Computed values

Crystal; Symmetry; System; experimental value; Method; Remark; Result
GaHf3N2; P6_3/mmc; -; -; a learned potential, quasi-harmonic to first order, at constant pressure, without any electrons' part, on a structure that the potential relaxed and DFT didn't; -; heat capacity at constant pressure at 300 K by a learned potential 127.2 J/(mol K)
LiCo2Si; Fm-3m; -; -; PBEsol+DMFT; -; electronic heat capacity coefficient 4.748 mJ/(mol K²)
TiNb2; C2/m; -; -; r2SCAN; -; "E above hull 53 meV per atom; E_coh per atom 5.80 eV per atom; density of states at the Fermi level 1.24 per eV per atom; γ_band 8.76 mJ/(mol K²); crystallographic density D_x 7.31 g/cm^3"
Cu6Ga2Al; C2/m; -; -; r2SCAN; -; "E above hull 60 meV per atom; E_coh per atom 3.73 eV per atom; density of states at the Fermi level 0.22 per eV per atom; γ_band 4.77 mJ/(mol K²); crystallographic density D_x 8.10 g/cm^3"
La2CoGa; Cmcm; -; -; r2SCAN; -; "E above hull 139 meV per atom; E_coh per atom 4.10 eV per atom; density of states at the Fermi level 0.65 per eV per atom; γ_band 6.08 mJ/(mol K²); crystallographic density D_x 6.78 g/cm^3"
La2Sc3Si4; P2_1/c; -; -; r2SCAN; -; "E above hull 0.0 meV per atom; E_coh per atom 5.13 eV per atom; density of states at the Fermi level 0.82 per eV per atom; γ_band 17.28 mJ/(mol K²); crystallographic density D_x 4.36 g/cm^3"
SrAm2Ti2O7; I4/mmm; -; -; r2SCAN+U; -; "E above hull 0.0 meV per atom; density of states at the Fermi level 0.14 per eV per atom; γ_band 4.0 mJ/(mol K²); crystallographic density D_x 8.44 g/cm^3; spin-orbit-corrected formation energy per atom -3.326 eV per atom"
koutekite (Cu5As2); -; -; Cu5As2 (koutekite): density = 8.48 g/cm³ (directly measured); r2SCAN; -; "E above hull 52 meV per atom; E_coh per atom 3.55 eV per atom; density of states at the Fermi level 0.30 per eV per atom; γ_band 5.04 mJ/(mol K²); crystallographic density D_x 8.26 g/cm^3"
Ti2CrCoPt2Al2; Pmmm; uniaxial ε_[100] = +1.5%, ε_⊥ = 0; -; PBEsol+DMFT; -; electronic heat capacity coefficient 15.112 mJ/(mol K²)
Sr2Ni3; P-3m1; (10-10) surface, 10.5 Å film; -; PBEsol+DMFT; -; electronic heat capacity coefficient 30.785 mJ/(mol K²)
a-Hf0.46Zr0.36Al0.18OxNy (N/(N+O) = 0.13); -; -; -; r2SCAN+rVV10; a learned potential made the glass; "lattice vibrational entropy at 300 K 2.25 k_B per atom; zero-point energy (ZPE) 71.4 meV per atom"
Sc2PdGa8; P4/mmm; -; -; r2SCAN; -; "E above hull 2 meV per atom; E_coh per atom 3.67 eV per atom; density of states at the Fermi level 0.30 per eV per atom; γ_band 7.9 mJ/(mol K²); crystallographic density D_x 6.67 g/cm^3"
Ba3Ag9In2; Immm; -; -; r2SCAN; -; "E above hull 53 meV per atom; E_coh per atom 2.85 eV per atom; density of states at the Fermi level 0.47 per eV per atom; γ_band 15.5 mJ/(mol K²); crystallographic density D_x 7.64 g/cm^3"
RuCo4NiGa2; R-3m; -; -; PBEsol+DMFT; -; electronic heat capacity coefficient 119.12 mJ/(mol K²)
Zn4B6O12Se; I-43m; -; -; r2SCAN; -; "constant-volume heat capacity (Cv, 50 K) 37 J/(mol K); constant-volume heat capacity (Cv, 100 K) 115 J/(mol K); constant-volume heat capacity (Cv, 200 K) 237 J/(mol K); constant-volume heat capacity (Cv, 298 K) 331 J/(mol K); constant-volume heat capacity (Cv, 600 K) 478 J/(mol K); constant-volume heat capacity (Cv, 1000 K) 536 J/(mol K)"
Ca2Cu3Ge5; Ibam; -; -; r2SCAN; -; "E above hull 56 meV per atom; E_coh per atom 3.86 eV per atom; density of states at the Fermi level 0.23 per eV per atom; γ_band 5.4 mJ/(mol K²); crystallographic density D_x 5.88 g/cm^3"
Na2CeThTe4; P2/m; -; -; r2SCAN+rVV10; -; "E above hull 26 meV per atom; E_coh per atom 4.30 eV per atom; density of states at the Fermi level 0.69 per eV per atom; γ_band 12.96 mJ/(mol K²); crystallographic density D_x 5.90 g/cm^3; spin-orbit-corrected formation energy per atom -1.417 eV per atom"
Mg4W2O9; C2/c; -; -; r2SCAN+U; -; "S_vib(50 K) 12 J/(mol K); S_vib(100 K) 50 J/(mol K); S_vib(200 K) 153 J/(mol K); S_vib(298 K) 252 J/(mol K); S_vib(600 K) 472 J/(mol K); S_vib(1000 K) 654 J/(mol K)"
Co4Mn3; R-3m; -; -; PBEsol+DMFT; -; electronic heat capacity coefficient 49.476 mJ/(mol K²)
Cu2Si; I4_1/amd; -; -; r2SCAN; -; "E above hull 105 meV per atom; E_coh per atom 4.11 eV per atom; density of states at the Fermi level 0.25 per eV per atom; γ_band 1.77 mJ/(mol K²); crystallographic density D_x 7.22 g/cm^3"
Hf3ZrCN3; Pm-3m; -; -; PET-OMAD-S (machine-learned potential); -; "lowest optical phonon frequency at Γ (imaginary shown as negative) 149.6 1/cm; average linear thermal expansion coefficient at 300 K 6.553 10⁻⁶/K; Grüneisen constant γ at 300 K 1.784; C_p at 300 K 156.56 J/(mol K); entropy at 298.15 K 164.96 J/(mol K)"
ScMoSnN; P-3m1; -; -; PBEsol+DMFT; -; electronic heat capacity coefficient 4.772 mJ/(mol K²)
Nb4MoRu; P4/mmm; -; -; r2SCAN; -; "E above hull 13 meV per atom; E_coh per atom 6.48 eV per atom; density of states at the Fermi level 0.48 per eV per atom; γ_band 6.84 mJ/(mol K²); crystallographic density D_x 9.36 g/cm^3"
AgSb2F12; P-1; -; -; r2SCAN+rVV10; -; "S_vib(50 K) 50 J/(mol K); S_vib(100 K) 132 J/(mol K); S_vib(200 K) 278 J/(mol K); S_vib(298 K) 390 J/(mol K); S_vib(600 K) 622 J/(mol K); S_vib(1000 K) 807 J/(mol K)"